Simulation summary

| Compound | Symmetry | Case | Method | Remark | Result |
|---|---|---|---|---|---|
| PrCuPb | P63/mmc | electrons | HSE06 hybrid DFT | - | highest power factor over relaxation time (300 K) 1.8 ×10¹⁰ W/(m K² s); highest power factor over relaxation time (600 K) 4.6 ×10¹⁰ W/(m K² s); highest power factor over relaxation time (900 K) 7.9 ×10¹⁰ W/(m K² s) |
| ordered Ba₀.₅Sr₀.₅CuSeF | P4mm, No. 99 | electron transport | r2SCAN+SOC | - | highest power factor over relaxation time (with a coefficient of at least 100 microvolt per K, 300 K) 4.8 ×10¹⁰ W/(m K² s) |
| Cs₂PtI₆ | Fm-3m, No. 225 | electron transport | r2SCAN+SOC | The undoped crystal's own electrons and holes change the coefficient by 10 μV/K or more up to 10¹⁸ per cm³ at 600 K and up to 10¹⁹ at 900 K, and the second set's often at heavier doping and lower temperature too. Those values hang on the gap, and on giving electrons and holes the same relaxation time. r2SCAN usually makes a gap too narrow. HSE06 gives these bands a gap of 1.04 eV | highest power factor over relaxation time (300 K) 7.3 ×10¹⁰ W/(m K² s); highest power factor over relaxation time (600 K) 19 ×10¹⁰ W/(m K² s); highest power factor over relaxation time (900 K) 29 ×10¹⁰ W/(m K² s) |
| ErBi | Fm-3m, No. 225 | electron transport | r2SCAN+SOC | The undoped crystal's own electrons and holes change the coefficient by 10 μV/K or more up to 10²¹ per cm³ at 300 K, up to 10²¹ at 600 K and up to 10²¹ at 900 K, and the second set's often at heavier doping and lower temperature too. Those values hang on the overlap, and on giving electrons and holes the same relaxation time. r2SCAN can close a real gap. In the DFT code and without spin-orbit coupling, HSE06 gives these bands no gap | highest power factor over relaxation time (300 K) 1.2 ×10¹⁰ W/(m K² s); highest power factor over relaxation time (600 K) 4.6 ×10¹⁰ W/(m K² s); highest power factor over relaxation time (900 K) 9.9 ×10¹⁰ W/(m K² s) |
| CaCd₂As₂ | P-3m1, No. 164 | electron transport | r2SCAN+SOC | The undoped crystal's own electrons and holes change the coefficient by 10 μV/K or more up to 10¹⁸ per cm³ at 900 K, and the second set's often at heavier doping and lower temperature too. Those values hang on the gap, and on giving electrons and holes the same relaxation time. r2SCAN usually makes a gap too narrow. HSE06 gives these bands a gap of 0.87 eV | highest power factor over relaxation time (300 K) 3.0 ×10¹⁰ W/(m K² s); highest power factor over relaxation time (600 K) 11 ×10¹⁰ W/(m K² s); highest power factor over relaxation time (900 K) 31 ×10¹⁰ W/(m K² s) |
| KInBr₃ | P-3, No. 147 | holes | r2SCAN+SOC | - | highest power factor over relaxation time (300 K) 4.9 ×10¹⁰ W/(m K² s); highest power factor over relaxation time (600 K) 6.5 ×10¹⁰ W/(m K² s); highest power factor over relaxation time (900 K) 5.8 ×10¹⁰ W/(m K² s) |
| Cu2MgGeSe4 | I-42m | electrons | r2SCAN+SOC | The undoped crystal's own electrons and holes change the coefficient by 10 μV/K or more up to 10¹⁸ per cm³ at 600 K and up to 10¹⁹ at 900 K, and the second set's often at heavier doping and lower temperature too. Those values hang on the gap, and on giving electrons and holes the same relaxation time. r2SCAN usually makes a gap too narrow. HSE06 gives these bands a gap of 1.15 eV | highest power factor over relaxation time (300 K) 3.9 ×10¹⁰ W/(m K² s); highest power factor over relaxation time (600 K) 13 ×10¹⁰ W/(m K² s); highest power factor over relaxation time (900 K) 23 ×10¹⁰ W/(m K² s) |
| SrZn2As2 | P-3m1 | electrons | HSE06+SOC | - | highest power factor over relaxation time (with a coefficient of at least 100 microvolt per K, 300 K) 8.1 ×10¹⁰ W/(m K² s); highest power factor over relaxation time (with a coefficient of at least 100 microvolt per K, 600 K) 41 ×10¹⁰ W/(m K² s) |
| NaZnAs | P4/nmm, No. 129 | electron transport | r2SCAN+SOC | The undoped crystal's own electrons and holes change the coefficient by 10 μV/K or more up to 10¹⁸ per cm³ at 900 K, and the second set's often at heavier doping and lower temperature too. Those values hang on the gap, and on giving electrons and holes the same relaxation time. r2SCAN usually makes a gap too narrow | highest power factor over relaxation time (300 K) 7.4 ×10¹⁰ W/(m K² s); highest power factor over relaxation time (600 K) 32 ×10¹⁰ W/(m K² s); highest power factor over relaxation time (900 K) 69 ×10¹⁰ W/(m K² s) |
| Ba₃Ga₂HfO₈ | P-3m1, No. 164 | electron transport | r2SCAN+SOC | - | highest power factor over relaxation time (with a coefficient of at least 100 microvolt per K, 900 K) 12 ×10¹⁰ W/(m K² s) |
| SbAsO₄ | P2₁/m, No. 11 | electron transport | r2SCAN+SOC | - | highest power factor over relaxation time (300 K) 17 ×10¹⁰ W/(m K² s); highest power factor over relaxation time (600 K) 47 ×10¹⁰ W/(m K² s); highest power factor over relaxation time (900 K) 71 ×10¹⁰ W/(m K² s) |
| Sr₃Al₂P₄ | C2/c, No. 15 | holes | r2SCAN+SOC | - | highest power factor over relaxation time (300 K) 4.2 ×10¹⁰ W/(m K² s); highest power factor over relaxation time (600 K) 11 ×10¹⁰ W/(m K² s); highest power factor over relaxation time (900 K) 16 ×10¹⁰ W/(m K² s) |
| AgIn₃Se₅ | P1, No. 1 | holes | r2SCAN+SOC | The undoped crystal's own electrons and holes change the coefficient by 10 μV/K or more up to 10¹⁸ per cm³ at 900 K, and the second set's often at heavier doping and lower temperature too. Those values hang on the gap, and on giving electrons and holes the same relaxation time. r2SCAN usually makes a gap too narrow. HSE06 gives these bands a gap of 1.28 eV | highest power factor over relaxation time (300 K) 9.0 ×10¹⁰ W/(m K² s); highest power factor over relaxation time (600 K) 24 ×10¹⁰ W/(m K² s); highest power factor over relaxation time (900 K) 34 ×10¹⁰ W/(m K² s) |
| lautite (CuAsS) | Pnma, No. 62 | electron transport | HSE06+SOC | - | highest power factor over relaxation time (with a coefficient of at least 100 microvolt per K, 300 K) 15 ×10¹⁰ W/(m K² s) |
| orthorhombic Ga2Se3 | Imm2 | electrons | r2SCAN+SOC | - | highest power factor over relaxation time (300 K) 6.9 ×10¹⁰ W/(m K² s); highest power factor over relaxation time (600 K) 21 ×10¹⁰ W/(m K² s); highest power factor over relaxation time (900 K) 43 ×10¹⁰ W/(m K² s) |
| Ba₂TiOF₆ | Cc, No. 9 | electron transport | HSE06+SOC | - | highest power factor over relaxation time (300 K) 24 ×10¹⁰ W/(m K² s); highest power factor over relaxation time (600 K) 28 ×10¹⁰ W/(m K² s); highest power factor over relaxation time (900 K) 30 ×10¹⁰ W/(m K² s) |
| ZnGaAlTe3Se | P1 | holes | r2SCAN+SOC | - | highest power factor over relaxation time (with a coefficient of at least 100 microvolt per K, 300 K) 5.5 ×10¹⁰ W/(m K² s); highest power factor over relaxation time (with a coefficient of at least 100 microvolt per K, 600 K) 25 ×10¹⁰ W/(m K² s) |
| NaHF₂ | R-3m, No. 166 | electron transport | r2SCAN+SOC | - | highest power factor over relaxation time (300 K) 3.3 ×10¹⁰ W/(m K² s); highest power factor over relaxation time (600 K) 9.3 ×10¹⁰ W/(m K² s); highest power factor over relaxation time (900 K) 17 ×10¹⁰ W/(m K² s) |
| BaSr₂As₄ | Fdd2, No. 43 | electron transport | r2SCAN+SOC | The undoped crystal's own electrons and holes change the coefficient by 10 μV/K or more up to 10¹⁹ per cm³ at 900 K, and the second set's often at heavier doping and lower temperature too. Those values hang on the gap, and on giving electrons and holes the same relaxation time. r2SCAN usually makes a gap too narrow. HSE06 gives these bands a gap of 1.11 eV | highest power factor over relaxation time (300 K) 5.7 ×10¹⁰ W/(m K² s); highest power factor over relaxation time (600 K) 16 ×10¹⁰ W/(m K² s); highest power factor over relaxation time (900 K) 28 ×10¹⁰ W/(m K² s) |
| orthorhombic Ta₃N₅ | - | electron transport | r2SCAN+SOC | - | highest power factor over relaxation time (300 K) 7.4 ×10¹⁰ W/(m K² s); highest power factor over relaxation time (600 K) 22 ×10¹⁰ W/(m K² s); highest power factor over relaxation time (900 K) 44 ×10¹⁰ W/(m K² s) |
| Sn₂Te₅ | C2/m, No. 12 | electron transport | r2SCAN+SOC | The undoped crystal's own electrons and holes change the coefficient by 10 μV/K or more up to 10¹⁸ per cm³ at 300 K, up to 10¹⁹ at 600 K and up to 10²⁰ at 900 K, and the second set's often at heavier doping and lower temperature too. Those values, of which some even have their sign reversed, hang on the gap, and on giving electrons and holes the same relaxation time. r2SCAN usually makes a gap too narrow. HSE06 gives these bands a gap of 0.32 eV | highest power factor over relaxation time (300 K) 17 ×10¹⁰ W/(m K² s); highest power factor over relaxation time (600 K) 39 ×10¹⁰ W/(m K² s); highest power factor over relaxation time (900 K) 54 ×10¹⁰ W/(m K² s) |
| MgZnSi2P4 | I-4 | holes | r2SCAN+SOC | - | highest power factor over relaxation time (with a coefficient of at least 100 microvolt per K, 300 K) 18 ×10¹⁰ W/(m K² s) |
| ZnHfN₂ | P3m1, No. 156 | holes | r2SCAN+SOC | - | highest power factor over relaxation time (300 K) 8.4 ×10¹⁰ W/(m K² s); highest power factor over relaxation time (600 K) 32 ×10¹⁰ W/(m K² s); highest power factor over relaxation time (900 K) 67 ×10¹⁰ W/(m K² s) |
| Ba(BF₄)F | Pmn2₁, No. 31 | holes | HSE06+SOC | The holes are so heavy that they may hop rather than move in bands, which the calculation assumes | highest power factor over relaxation time (300 K) 8.4 ×10¹⁰ W/(m K² s); highest power factor over relaxation time (600 K) 6.7 ×10¹⁰ W/(m K² s); highest power factor over relaxation time (900 K) 5.8 ×10¹⁰ W/(m K² s) |
| Zr2NiRuSb2 | I-42d | electrons | r2SCAN+SOC | The undoped crystal's own electrons and holes change the coefficient by 10 μV/K or more up to 10¹⁸ per cm³ at 600 K and up to 10¹⁹ at 900 K, and the second set's often at heavier doping and lower temperature too. Those values hang on the gap, and on giving electrons and holes the same relaxation time. HSE06 gives these bands a gap of 0.83 eV | highest power factor over relaxation time (300 K) 7.2 ×10¹⁰ W/(m K² s); highest power factor over relaxation time (600 K) 20 ×10¹⁰ W/(m K² s); highest power factor over relaxation time (900 K) 33 ×10¹⁰ W/(m K² s) |
| La2Ag2O2SeS | P4mm | holes | r2SCAN+SOC | - | highest power factor over relaxation time (with a coefficient of at least 100 microvolt per K, 300 K) 7.0 ×10¹⁰ W/(m K² s) |
| MgAl₂Te₃Se | P1, No. 1 | holes | r2SCAN+SOC | - | highest power factor over relaxation time (with a coefficient of at least 100 microvolt per K, 300 K) 14 ×10¹⁰ W/(m K² s) |
| Zr2Pd2AlSb | I-42d | holes | r2SCAN+SOC | The undoped crystal's own electrons and holes change the coefficient by 10 μV/K or more up to 10¹⁹ per cm³ at 600 K and up to 10²⁰ at 900 K, and the second set's often at heavier doping and lower temperature too. Those values, of which some even have their sign reversed, hang on the gap, and on giving electrons and holes the same relaxation time. HSE06 gives these bands a gap of 0.79 eV | highest power factor over relaxation time (300 K) 24 ×10¹⁰ W/(m K² s); highest power factor over relaxation time (600 K) 40 ×10¹⁰ W/(m K² s); highest power factor over relaxation time (900 K) 46 ×10¹⁰ W/(m K² s) |
| YTa₃N₆ | P2₁/m, No. 11 | electron transport | HSE06+SOC | - | highest power factor over relaxation time (300 K) 5.0 ×10¹⁰ W/(m K² s); highest power factor over relaxation time (600 K) 12 ×10¹⁰ W/(m K² s); highest power factor over relaxation time (900 K) 18 ×10¹⁰ W/(m K² s) |
| Ag₂CuAsSe₄ | I-4, No. 82 | electron transport | HSE06+SOC | - | highest power factor over relaxation time (with a coefficient of at least 100 microvolt per K, 300 K) 1.1 ×10¹⁰ W/(m K² s); highest power factor over relaxation time (with a coefficient of at least 100 microvolt per K, 600 K) 13 ×10¹⁰ W/(m K² s) |
| LiCa4B3N6 | Im-3m | electrons | HSE06+SOC | - | highest power factor over relaxation time (300 K) 2.6 ×10¹⁰ W/(m K² s); highest power factor over relaxation time (600 K) 7.1 ×10¹⁰ W/(m K² s); highest power factor over relaxation time (900 K) 13 ×10¹⁰ W/(m K² s) |
| RbSn₂Cl₅ | I4/mcm, No. 140 | electron transport | r2SCAN+SOC | - | highest power factor over relaxation time (300 K) 14 ×10¹⁰ W/(m K² s); highest power factor over relaxation time (600 K) 31 ×10¹⁰ W/(m K² s); highest power factor over relaxation time (900 K) 48 ×10¹⁰ W/(m K² s) |